Reported measurements

| composition | cell volume V, measured |
|---|---|
| Ca(OH)2 (hexagonal, P-3m1, Z = 1, powder, phase in biochar gasified at 700 C, XRD Rietveld refinement) | 54.98 Å³, or 11.00 Å³ per atom |